## Zn₂Ag₃Mg₂ (#12)
r²SCAN results
unit cell volume: 234.1 Å³
number of atoms in the cell: 14

## SrIn2O4 (Pnma)
MS2 results
unit cell volume (28 atoms): 371.6 Å³
volume per atom: 13.27 Å³

## Mg2Sc2O5 (P2/m)
r²SCAN results
unit cell volume: 814.3 Å³
number of atoms in the cell: 72

## PbZr₂C (#194)
PET-MAD-S 1.6 (machine-learned potential) results
unit cell volume (Z = 2): 149.9 Å³
volume per atom: 18.74 Å³

## Y4Ni3Ir (Pmm2)
r²SCAN results
unit cell volume: 164.1 Å³
number of atoms in the cell: 8
volume per atom: 20.51 Å³

## SnCdBr₆ (#148)
GGA-PBEsol results
unit cell volume (hexagonal axes): 698.7 Å³
number of formula units Z: 3
volume per atom: 29.11 Å³

## BiGa₂Rh₄Ta₄Sb (#82)
PET-MAD-S 1.6 (machine-learned potential) results
unit cell volume (Z = 2): 449.8 Å³
volume per atom: 18.74 Å³

## Ag₃Pd (#194)
EAM (force field) results
unit cell volume: 131.6 Å³
number of atoms in the cell: 8

## Ni₂Zr₃Th (#42)
r²SCAN results
unit cell volume (24 atoms): 467.5 Å³

## InIr₄Sc₃ (#229)
r²SCAN results
unit cell volume (16 atoms): 264.2 Å³
volume per atom: 16.51 Å³

## Mo₃W (#8)
r²SCAN results
unit cell volume: 502.4 Å³
number of formula units Z: 8

## pseudo-hollandite Cr₅TlSe₈
r2SCAN+D4 results
unit cell volume (Z = 2): 607.3 Å³